Crystal & Symmetry & Case & Method & Result \\
\hline
AsTe2 & P21 & - & rVV10 & N(E) within ~0.4 eV of E$_{F}$ 0.331 states/eV per atom; highest zone-center phonon frequency of the computed cell 189.9 1/cm \\
MgYAu$_{2}$ & No. 123 & neutral $\mathrm{v_{Au}}$, 32-atom cell & HSE06 & N(E) within ~0.4 eV of E$_{F}$ 0.388 states/eV per atom \\
BaPd$_{2}$P$_{4}$ & No. 139 & - & HSE06 & N(E) within ~0.4 eV of E$_{F}$ 0.204 states/eV per atom \\
NbCo$_{2}$ & No. 227 & - & LDA & N(E) within ~0.4 eV of E$_{F}$ 1.511 states/eV per atom \\
W$_{2}$MnPtNi$_{2}$ & No. 99 & +1.6% biaxial strain in the (100) plane & SOGGA & N(E) within ~0.4 eV of E$_{F}$ 0.916 states/eV per atom; max. atomic spin moment m$_{s}$ 2.781 μ_B \\
TiAl6 & C2/m & neutral Al vacancy (next to 12 Al), 56-atom cell & HSE06 & N(E) within ~0.4 eV of E$_{F}$ 0.474 states/eV per atom \\
VPt & P4/nmm & - & OFR2 & N(E) within ~0.4 eV of E$_{F}$ 0.880 states/eV per atom \\
InSnCu$_{2}$ & No. 187 & 3 + 3 superlattice & LDA & N(E) within ~0.4 eV of E$_{F}$ 0.369 states/eV per atom \\